First-principles data

* Be4Zn4S7Se [P3m1]: LDA E_f -0.96 eV per atom
* CaY3Cu4 [R-3m, no. 166]: r²SCAN ε2 at 0.5 eV excluding the intraband (Drude) term 60, ε2 at 0.75 eV excluding the intraband (Drude) term 44, ε2 at 1 eV excluding the intraband (Drude) term 21, ε2 at 1.25 eV excluding the intraband (Drude) term 11, ε2 at 1.5 eV excluding the intraband (Drude) term 6.3, ε2 at 2 eV excluding the intraband (Drude) term 4.4
* LiBa2ReN4 [P2_1/m, no. 11], at T = 300 K: r²SCAN median group velocity vg of the heat carriers in the direction of maximum thermal conductivity 1.8 km s⁻¹, median lifetime of the phonons responsible for heat conduction along the easiest heat-flow direction 11 ps
* CrTiHfN3 [P3m1], (11-20) surface, 9.2 Å film: HSE06 (remark: not the ground state; doubtful: the cells may be in different spin or electronic states, so their differences needn't come from the stated change) magnetic moment 0.39 μB/atom
* Y2NiPt [P21/m]: r²SCAN electronic DOS at the Fermi energy 0.66 per eV per atom
* Nb2CoPd [P4/mmm, no. 123]: r²SCAN main component Vzz of the EFG tensor at Nb -1.25 ×10²¹ V/m², quadrupole asymmetry parameter for niobium 0.00, Nb quadrupolar coupling magnitude 9.69 MHz, maximum niobium nuclear quadrupole resonance (NQR) frequency 1.62 MHz, main component Vzz of the EFG tensor at Co -2.04 ×10²¹ V/m², quadrupole asymmetry parameter for cobalt 0.00
* double perovskite Sr2CuIrO6: r2SCAN+U E_f -1.90 eV per atom
* ZnIr2Ga [Fm-3m, no. 225]: N12 lowest zone-center optical phonon frequency (negative if imaginary) 136.8 cm-1
* ordered GaSb0.75As0.25 [P-43m, no. 215], Mg on the Ga site (MgGa), in the growth environment that most promotes this defect: r2SCAN+rVV10 with HSE06 band edges formation energy with the Fermi level at midgap 0.67 eV
* HgGa4Sb4Te [R3m, no. 160], uniaxially strained by +1% along [11-20]: r²SCAN strain energy per atom 0.689 meV atom⁻¹, uniaxial normal stress (compression negative) 0.728 GPa
* Hf6NbRh5 [Immm, no. 71]: r²SCAN width of the photon-energy range with hyperbolic dispersion 0.00 eV, avg. Im ε_inter for λ from 800 to 2500 nm 45
* ThNI [P4/nmm, no. 129], N vacancy defect (VN): HSE06 (remark: further charges may be stable) charge-state transition level (3+/2+) referenced to the VBM 1.12 eV, charge-state transition level (3+/2+) under the CBM 2.59 eV, charge-state transition level (2+/+) referenced to the VBM 1.99 eV, charge-state transition level (2+/+) under the CBM 1.72 eV